DFT results

r²SCAN shifted to the HSE06 gap predicts that Li3PaV2S6 [C2/m] has a refractive index at 589 nm normal to the ab plane of 2.56, a real part of the refractive index for E ∥ b at 589 nm of 3.09 and an a-axis refractive index at 589 nm of 3.10.
r²SCAN+U shifted to the HSE06 gap predicts that monoclinic Ba3Cr2O8 [Cc, #9] has a real part of the refractive index for E ∥ b at 589 nm of 2.14, a RI at 589 nm (37° from the c axis) of 2.17 and a n(589 nm) at 51° from the a axis of 2.20.